Compound & Space group & System & Method & Result \\
\hline
Ru2FeGa & P4/mmm & - & r²SCAN + spin-orbit coupling & magnetic anisotropy constant 2.06 MJ/m³; magnetic anisotropy energy 0.68 meV per magnetic atom \\
MoCr$_{7}$ intermetallic & R$\bar{3}$m, No. 166 & - & GGA-PBEsol & formation energy 0.05 eV per atom \\
Ca2Ag3RuO6 & C2/m & at 600 K & r²SCAN & lattice thermal conductivity within one 100 nm grain (a) 2.3 W/(m K); lattice thermal conductivity within one 100 nm grain (b) 2.2 W/(m K); lattice thermal conductivity within one 100 nm grain (c) 3.0 W/(m K) \\
SrCuSn intermetallic & P$\bar{6}$m2, No. 187 & 119Sn Mössbauer spectrum & r²SCAN & isomer shift against CaSnO3 or SnO2 (Sn) 1.92 mm/s; quadrupole splitting (Sn) -1.16 mm/s; field gradient Vzz (Sn) 13.9 ×10²¹ V/m²; field gradient's asymmetry (Sn) 0.00 \\